Simulation summary

DFT (PBEsol) predicts that B2 rhodium aluminide (Pm-3m) has a unit cell volume (Z = 1) of 26.50 Å³.